We ran LAK on monoclinic indium niobate (space group P2/c) and found that its unit-cell volume (Z = 2) is 148.4 Å³.
When orthorhombic Y2ScAlN4 (space group Cmmm) is calculated with hybrid DFT (HSE06), the volume of the unit cell is 200.1 Å³ and the number of formula units Z is 2.
When trigonal SbAuNiSn (space group P3m1) is calculated with DFT-PBEsol, the cell volume V (4 atoms) is 78.14 Å³.
When tetragonal Ni2H (space group P4/nmm) is calculated with DFT (r2SCAN), the unit cell volume (Z = 2) is 46.14 Å³.
When hexagonal zirconium nitride (space group P6_3/mmc) is calculated with DFT (r2SCAN), the conventional cell volume (Z = 2) is 48.27 Å³.
We ran DFT (r2SCAN) on Li2Fe3Ni9SiP6 (space group P-6) and found that its unit-cell volume is 245.5 Å³ and its number of formula units Z is 1.
We ran rSCAN on tetragonal BaPdZnAs2 (space group I-4m2) and found that its volume of the conventional unit cell (10 atoms) is 222.8 Å³.
We ran MACE-MPA-0+D3(BJ) (machine-learned potential) on tetragonal zirconia (space group P4_2/nmc) and found that its volume of the conventional unit cell is 69.18 Å³ and its number of atoms in the cell is 6.